DFT results

formula	symmetry	theory	result
IrNiSn4	P4/mmm	BEEF-vdW	unit cell volume 131.2 Å³; number of atoms in the cell 6; volume per atom 21.87 Å³
Y₂Ge₉	Pmmn	r2SCAN	unit cell volume 456.3 Å³; number of formula units Z 2